Formula, Space group, Method, Result
TaAgBa2O6, Fm-3m, r²SCAN, band gap pressure coefficient 16.7 meV/GPa; computed slope of Eg versus the natural logarithm of volume -2.30 eV; computed derivative of the smallest direct gap with respect to ln V -2.03 eV; logarithmic derivative of the magnetic moment with respect to volume -0.64; bulk modulus −V(∂P/∂V) 138 GPa
AlBiS3, Ama2, r²SCAN+rVV10, band gap pressure coefficient -72.2 meV/GPa; computed slope of Eg versus the natural logarithm of volume 1.66 eV; computed derivative of the smallest direct gap with respect to ln V 4.58 eV; bulk modulus −V(∂P/∂V) 22.9 GPa
KSb, P21/c, r²SCAN+rVV10, band gap pressure coefficient 63.7 meV/GPa; computed slope of Eg versus the natural logarithm of volume -1.14 eV; computed derivative of the smallest direct gap with respect to ln V -1.20 eV; bulk modulus −V(∂P/∂V) 17.8 GPa
MoW3Te6Se2, P-6m2, r²SCAN+rVV10, band gap pressure coefficient 33.6 meV/GPa; computed slope of Eg versus the natural logarithm of volume -1.18 eV; computed derivative of the smallest direct gap with respect to ln V -1.18 eV; bulk modulus −V(∂P/∂V) 35.2 GPa